DFT results

When tetragonal CaRuAl$_4$Si$_2$ (P4/mmm) is calculated with r2SCAN, the mean Bader atomic volume of calcium is 13.7 Å³, the mean Bader atomic volume of ruthenium is 37.0 Å³, the mean Bader atomic volume of aluminum is 8.1 Å³ and the mean Bader atomic volume of silicon is 29.5 Å³. When murdochite-type Ni$_6$MnO$_8$ is calculated with r²SCAN+U, the mean Bader atomic volume of nickel is 8.6 Å³, the mean Bader atomic volume of manganese is 6.4 Å³ and the mean Bader atomic volume of oxygen is 10.9 Å³. We ran r2SCAN on tetragonal YTiAs (P4/nmm) and found that its mean Bader atomic volume of yttrium is 17.5 Å³, its mean Bader atomic volume of titanium is 14.2 Å³ and its mean Bader atomic volume of arsenic is 28.7 Å³. When hexagonal Ba$_3$Sr$_3$As$_4$P$_2$ (P$\bar{6}$2m) is calculated with r²SCAN+rVV10, the mean Bader atomic volume of barium is 29.0 Å³, the mean Bader atomic volume of strontium is 22.2 Å³, the mean Bader atomic volume of arsenic is 40.6 Å³ and the mean Bader atomic volume of phosphorus is 35.8 Å³. When K2Sc2SnSe6 (C2/m) is calculated with r²SCAN+rVV10, the mean Bader atomic volume of potassium is 22.1 Å³, the mean Bader atomic volume of scandium is 10.8 Å³, the mean Bader atomic volume of tin is 16.6 Å³ and the mean Bader atomic volume of selenium is 36.5 Å³. When monoclinic RbLiInI$_3$ (P2$_1$/m) is calculated with r²SCAN+rVV10, the mean Bader atomic volume of rubidium is 29.6 Å³, the mean Bader atomic volume of lithium is 4.1 Å³, the mean Bader atomic volume of indium is 34.2 Å³ and the mean Bader atomic volume of iodine is 55.5 Å³. When triclinic C$_{17}$H$_{21}$NO (P$\bar{1}$) is calculated with r²SCAN+rVV10, the mean Bader atomic volume of carbon is 8.7 Å³, the mean Bader atomic volume of hydrogen is 6.5 Å³, the mean Bader atomic volume of oxygen is 17.2 Å³ and the mean Bader atomic volume of nitrogen is 10.9 Å³. When triclinic Cs$_2$RhNp$_2$Se$_6$ (P$\bar{1}$) is calculated with r²SCAN+rVV10, the mean Bader atomic volume of cesium is 38.0 Å³, the mean Bader atomic volume of rhodium is 16.4 Å³, the mean Bader atomic volume of neptunium is 21.0 Å³ and the mean Bader atomic volume of selenium is 33.8 Å³. When rhombohedral Pt$_2$CuSi$_4$ (R$\bar{3}$m) is calculated with r2SCAN, the mean Bader atomic volume of platinum is 22.6 Å³, the mean Bader atomic volume of copper is 12.7 Å³ and the mean Bader atomic volume of silicon is 12.7 Å³. When MnTaTe5 (Cmcm) is calculated with r²SCAN+rVV10, the mean Bader atomic volume of manganese is 12.4 Å³, the mean Bader atomic volume of tantalum is 15.0 Å³ and the mean Bader atomic volume of tellurium is 33.8 Å³. We ran r2SCAN on tetragonal YAlSi (I4$_1$md) and found that its mean Bader atomic volume of yttrium is 16.6 Å³, its mean Bader atomic volume of aluminum is 12.3 Å³ and its mean Bader atomic volume of silicon is 31.9 Å³. When tetragonal Ti$_2$MoSn (P4/mmm) is calculated with r2SCAN, the mean Bader atomic volume of titanium is 11.2 Å³, the mean Bader atomic volume of molybdenum is 22.1 Å³ and the mean Bader atomic volume of tin is 23.7 Å³. When dysprosium iridium silicide (DyIr₂Si₂) (P4/nmm) is calculated with r2SCAN, the mean Bader atomic volume of dysprosium is 15.3 Å³, the mean Bader atomic volume of iridium is 23.4 Å³ and the mean Bader atomic volume of silicon is 10.2 Å³. When monoclinic Ta$_2$Si$_2$O$_8$(SO$_4$) (Cc) is calculated with r2SCAN, the mean Bader atomic volume of tantalum is 9.1 Å³, the mean Bader atomic volume of silicon is 2.8 Å³, the mean Bader atomic volume of sulfur is 3.4 Å³ and the mean Bader atomic volume of oxygen is 16.8 Å³. We ran r2SCAN on La3AcH8 (Pm-3m) and found that its mean Bader atomic volume of lanthanum is 24.6 Å³, its mean Bader atomic volume of actinium is 27.9 Å³ and its mean Bader atomic volume of hydrogen is 10.8 Å³. When Sc2MgZr3 (Cmcm) is calculated with r2SCAN, the mean Bader atomic volume of scandium is 16.4 Å³, the mean Bader atomic volume of magnesium is 12.9 Å³ and the mean Bader atomic volume of zirconium is 32.0 Å³. When monoclinic Ni$_2$TiS$_3$ (P2$_1$/m) is calculated with r²SCAN+rVV10, the mean Bader atomic volume of nickel is 11.5 Å³, the mean Bader atomic volume of titanium is 9.1 Å³ and the mean Bader atomic volume of sulfur is 23.0 Å³. When monoclinic BaGeMoO$_5$ (C2/c) is calculated with r²SCAN+U, the mean Bader atomic volume of barium is 23.1 Å³, the mean Bader atomic volume of germanium is 8.0 Å³, the mean Bader atomic volume of molybdenum is 10.9 Å³ and the mean Bader atomic volume of oxygen is 14.5 Å³. When monoclinic C$_{10}$H$_{18}$O$_2$ (C2) is calculated with r²SCAN+rVV10, the mean Bader atomic volume of carbon is 8.5 Å³, the mean Bader atomic volume of hydrogen is 6.2 Å³ and the mean Bader atomic volume of oxygen is 15.8 Å³. When C16H16Se2 (P21/c) is calculated with r²SCAN+rVV10, the mean Bader atomic volume of carbon is 10.2 Å³, the mean Bader atomic volume of hydrogen is 5.9 Å³ and the mean Bader atomic volume of selenium is 30.0 Å³. When monoclinic Cs$_2$Nb$_3$O$_5$Cl$_7$ (C2/c) is calculated with r²SCAN+rVV10, the mean Bader atomic volume of cesium is 36.2 Å³, the mean Bader atomic volume of niobium is 10.0 Å³, the mean Bader atomic volume of oxygen is 15.3 Å³ and the mean Bader atomic volume of chlorine is 31.2 Å³. When Ca2MgMoO6 (P21/c) is calculated with r2SCAN, the mean Bader atomic volume of calcium is 11.4 Å³, the mean Bader atomic volume of magnesium is 4.5 Å³, the mean Bader atomic volume of molybdenum is 8.2 Å³ and the mean Bader atomic volume of oxygen is 13.2 Å³. We ran r²SCAN+U on Rb3Ac3PuO8 (R-3m) and found that its mean Bader atomic volume of rubidium is 26.9 Å³, its mean Bader atomic volume of actinium is 23.6 Å³, its mean Bader atomic volume of plutonium is 17.1 Å³ and its mean Bader atomic volume of oxygen is 18.2 Å³. We ran r2SCAN on FeAlAm3S7 (P63) and found that its mean Bader atomic volume of iron is 10.2 Å³, its mean Bader atomic volume of aluminum is 4.9 Å³, its mean Bader atomic volume of americium is 20.2 Å³ and its mean Bader atomic volume of sulfur is 26.5 Å³. When pilsenite (Bi$_4$Te$_3$) is calculated with r²SCAN+rVV10, the mean Bader atomic volume of bismuth is 31.7 Å³ and the mean Bader atomic volume of tellurium is 38.5 Å³. We ran r²SCAN+rVV10 on Ba9S2Br14 (P-3) and found that its mean Bader atomic volume of barium is 28.3 Å³, its mean Bader atomic volume of sulfur is 38.5 Å³ and its mean Bader atomic volume of bromine is 42.3 Å³. We ran r2SCAN on monoclinic CuAg$_8$ (C2/m) and found that its mean Bader atomic volume of copper is 13.4 Å³ and its mean Bader atomic volume of silver is 17.1 Å³. When cubic NiInSb (F$\bar{4}$3m) is calculated with r2SCAN, the mean Bader atomic volume of nickel is 14.7 Å³, the mean Bader atomic volume of indium is 19.4 Å³ and the mean Bader atomic volume of antimony is 26.1 Å³. We ran r²SCAN+rVV10 on tetragonal Rb$_2$Ca$_2$SbP (P4mm) and found that its mean Bader atomic volume of rubidium is 33.6 Å³, its mean Bader atomic volume of calcium is 16.1 Å³, its mean Bader atomic volume of antimony is 63.6 Å³ and its mean Bader atomic volume of phosphorus is 54.1 Å³. When ZrTi3Ru2 (P4/mmm) is calculated with r2SCAN, the mean Bader atomic volume of zirconium is 21.0 Å³, the mean Bader atomic volume of titanium is 11.3 Å³ and the mean Bader atomic volume of ruthenium is 21.0 Å³. We ran r2SCAN on monoclinic Ti$_4$RhIr (C2/m) and found that its mean Bader atomic volume of rhodium is 20.7 Å³ and its mean Bader atomic volume of iridium is 22.8 Å³. When monoclinic C$_{11}$H$_{12}$O$_5$ (Cc) is calculated with r²SCAN+rVV10, the mean Bader atomic volume of carbon is 8.4 Å³, the mean Bader atomic volume of hydrogen is 6.1 Å³ and the mean Bader atomic volume of oxygen is 15.5 Å³.